Computed values

Hf<sub>6</sub>Zr<sub>2</sub>N [Fm-3m]; r2SCAN meta-GGA; shear modulus of elasticity 54.1 GPa; Young's modulus E 140 GPa; Poisson's ratio 0.30; crystal density 11.5 g cm⁻³; B 116 GPa; elastic anisotropy index Aᵁ 1.1
FeSi-type RuGe, evaluated at temperature T = 300 K; r2SCAN meta-GGA; κ<sub>L</sub> 9.0 W/m-K; lattice thermal conductivity without isotope scattering 9.3 W/m-K; lattice thermal conductivity κ<sub>L</sub> for 100 nm grains 5.9 W/m-K; phonon thermal diffusivity 3.3 mm²/s; volumetric heat capacity at constant volume 2.68 MJ/(m³ K); heat-capacity-weighted anharmonic phonon linewidth as a percentage of frequency 0.71
CoAlSi [Pnma]; PBEsol+DMFT at 600 K with a fixed double counting, paramagnetic; DMFT bandgap E<sub>g</sub> in the PM phase 0.0 eV; DMFT mass enhancement 1.19; DMFT-calculated electronic heat capacity coefficient per f.u. 4.9 mJ/(mol K²); largest unscreened (instantaneous) local moment along one axis within DMFT 1.30 μ_B; largest dynamically screened local magnetic moment along a single axis in the paramagnetic phase (DMFT) 0.07 μ_B
K<sub>4</sub>NpO<sub>2</sub>(SO<sub>4</sub>)<sub>2</sub>Cl [P2/c]; r2SCAN+U; unsigned quadrupole coupling constant (QCC) of Cl 1.30 MHz; position of the highest-frequency peak in the chlorine NQR spectrum 0.698 MHz